Simulation summary

crystal  space group  case  method  frequency below which phonons contribute 50% of κ_L in 100 nm grains [cm-1]  frequency below which phonons contribute 90% of κ_L in 100 nm grains [cm-1]
orthorhombic La3 O6 V1  #36  calculated at 300 K  r2SCAN+U  55  213